Simulation summary

## anatase titanium(IV) oxide in I41/amd
r2SCAN results
unit cell volume (12 atoms): 136.8 Å³

## Co1 Fe1 Ni1 Ru1 in Fmmm
PET-OMat-S (machine-learned potential) results
unit cell volume: 373.8 Å³
number of atoms in the cell: 32

## chalcopyrite zinc silicon diarsenide
r2SCAN results
volume of the unit cell: 343.4 Å³
number of formula units Z: 4
volume per atom: 21.46 Å³

## Al3AsP2 in Cc
GFN1-xTB (tight binding) results
volume of the unit cell: 514.1 Å³
number of formula units Z: 4
volume per atom: 21.42 Å³

## C8 Si7 Sn1 in Cm
PBEsol results
volume of the conventional unit cell (32 atoms): 351.1 Å³
volume per atom: 10.97 Å³

## As1 Cu2 Te1 in P-6m2
SCAN results
unit-cell volume: 70.10 Å³
number of formula units Z: 1
volume per atom: 17.53 Å³

## Ag1 Au2 in I4/mcm
PBE results
unit cell volume (12 atoms): 228.4 Å³

## Pb4 S1 Te3 in Pm
optB88-vdW results
cell volume V: 279.8 Å³
number of atoms in the cell: 8